Simulation summary

Compound  Space group  Method  Remark  Result
zinc-blende GaAs  -  r2SCAN  -  volume of the unit cell (8 atoms) 183.1 Å³
AuCrO2  R-3m  PBEsol  not the ground state  volume of the unit cell (hexagonal axes, 12 atoms) 141.0 Å³
SnGeSi2S8  P-4  r2SCAN+rVV10  -  volume of the unit cell 282.0 Å³; number of formula units Z 1
trigonal Zn2KCs3Cl8  P-3m1, no. 164  r2SCAN+rVV10  -  volume of the unit cell 455.1 Å³; number of formula units Z 1
α-NaFeO2-type HfSrN2  -  PET-OMAD-S (machine-learned potential)  -  volume of the unit cell (hexagonal axes) 167.1 Å³; number of formula units Z 3
In4SeS  Amm2  HSE06  -  volume of the unit cell 313.3 Å³; number of atoms in the cell 12
monoclinic C2H6N4Se2  P21/c, no. 14  rVV10  -  volume of the unit cell 318.4 Å³; number of formula units Z 2
tetragonal Sr2B2O5  P4/nbm, no. 125  r2SCAN  -  volume of the unit cell 214.7 Å³; number of formula units Z 2
rhombohedral VCr3MgTe8  R3m, no. 160  r2SCAN  -  volume of the unit cell (hexagonal axes) 1088 Å³; number of formula units Z 3
TaPd  P4/nmm  PBEsol  -  volume of the unit cell 64.44 Å³; number of atoms in the cell 4; volume per atom 16.11 Å³
cubic SnFeMnTa  F-43m, no. 216  optPBE-vdW  -  volume of the unit cell 233.0 Å³; number of formula units Z 4
triclinic Pt5Pd2B2  P-1, no. 2  r2SCAN  -  volume of the unit cell 127.4 Å³; number of atoms in the cell 9
wurtzite HgSe  -  PET-OMAD-S (machine-learned potential)  -  volume of the unit cell (Z = 2) 115.3 Å³
triclinic KGdS2O8  P-1, no. 2  r2SCAN  -  volume of the unit cell 324.5 Å³; number of atoms in the cell 24; volume per atom 13.52 Å³
monoclinic MgBi2Te4  C2/m, no. 12  r2SCANh  -  volume of the unit cell 1444 Å³; number of atoms in the cell 42
4H-ZnS  -  MACE-MPA-0 (machine-learned potential)  -  volume of the unit cell (8 atoms) 161.9 Å³; volume per atom 20.24 Å³
YGa4  Imma  r2SCAN  -  volume of the unit cell 374.4 Å³; number of atoms in the cell 20
hexagonal KBC  P-6m2, no. 187  PBEsol  -  volume of the unit cell (Z = 1) 34.12 Å³; volume per atom 11.37 Å³
tetragonal CuAgBa2O4  P4/mmm, no. 123  SevenNet-0 (machine-learned potential)  -  volume of the unit cell (Z = 1) 133.5 Å³
cubic WNiBa2O6  Fm-3m, no. 225  r2SCAN+U+rVV10  -  volume of the unit cell (40 atoms) 522.8 Å³
cubic CuSrSb  F-43m, no. 216  PET-OMat-S (machine-learned potential)  -  volume of the unit cell (12 atoms) 314.5 Å³; volume per atom 26.21 Å³
monoclinic Al2Se3  Cc, no. 9  PBEsol+D3(BJ)  -  volume of the unit cell (20 atoms) 466.3 Å³
orthorhombic BiInAu3Sb  Amm2, no. 38  PBEsol  -  volume of the unit cell 561.6 Å³; number of formula units Z 4
Zn5Se4S  R3m  HSE06  -  volume of the unit cell (hexagonal axes) 675.9 Å³; number of formula units Z 3; volume per atom 22.53 Å³
trigonal TiSrP2O8  P-3, no. 147  SevenNet-l3i5 (machine-learned potential)  -  volume of the unit cell 159.0 Å³; number of formula units Z 1
orthorhombic CoTa2C2  Immm, no. 71  r2SCAN  -  volume of the unit cell (10 atoms) 104.7 Å³; volume per atom 10.47 Å³
tetragonal MgCs2I4  I4/mmm, no. 139  r2SCAN  -  volume of the unit cell (Z = 2) 654.1 Å³
trigonal Nb5N4  P321, no. 150  r2SCAN  -  volume of the unit cell 634.5 Å³; number of atoms in the cell 54
tetragonal Al8Cr4Nd  I4/mmm, no. 139  r2SCAN  -  volume of the unit cell 430.8 Å³; number of atoms in the cell 26; volume per atom 16.57 Å³
hexagonal Ir3ThB2  P6/mmm, no. 191  PBEsol  -  volume of the unit cell 82.10 Å³; number of formula units Z 1; volume per atom 13.68 Å³
rhombohedral SnLiBr3  R3c, no. 161  PBEsol  -  volume of the unit cell (hexagonal axes, Z = 6) 848.9 Å³; volume per atom 28.30 Å³
rhombohedral HgCdSeTe  R3m, no. 160  PBE  -  volume of the unit cell (hexagonal axes) 400.0 Å³; number of formula units Z 3